Simulation summary

Crystal; Symmetry; System; Method; Shortest wavelength at which a waveguide's dispersion is anomalous [nm]
M'-O₄TaY; -; -; MPB, on r2SCAN with the gap of HSE06; 544
Al₂S₆Zn₃; R3; -; MPB, on r2SCAN+rVV10 with the gap of HSE06; 642
beta-HgO₂; -; -; MPB, on r2SCAN with the gap of HSE06; 896
defect chalcopyrite HgIn₂Te₄; -; gap: G0W0; MPB, on r2SCAN+rVV10 with the gap of G0W0@r2SCAN; 1056